Computed values

Within PET-OMat-S (machine-learned potential), V₂TaTiC₄ (C2/m) is found to have a cell volume V (Z = 2) of 158.0 Å³ and a volume per atom of 9.876 Å³.